Within r2SCAN, Gd2GeO5 in C2/c is found to have a volume of the conventional unit cell of 935.7 Å³ and a number of formula units Z of 8. EuCo9Sn2 in I41/amd was studied in PBE+U, where its cell volume V (48 atoms) equals 691.2 Å³ and its volume per atom equals 14.40 Å³.